{"compound": "Cs₂AgUCl₆", "space_group": "Fm3̄m", "method": "r²SCAN+rVV10", "unit cell volume [Å³]": 1271, "number of formula units Z": 4}
{"compound": "Hf₃BN₂", "space_group": "Cmcm", "method": "DFT-r2SCAN", "unit cell volume [Å³]": 288.2, "number of atoms in the cell": 24}
{"compound": "O3-LiFeO₂", "method": "r²SCAN+U", "unit cell volume (hexagonal axes) [Å³]": 102.1, "number of formula units Z": 3}
{"compound": "SmNaO₂", "space_group": "R3̄m", "method": "MACE-MPA-0 (machine-learned potential)", "unit cell volume (hexagonal axes, 12 atoms) [Å³]": 223.2}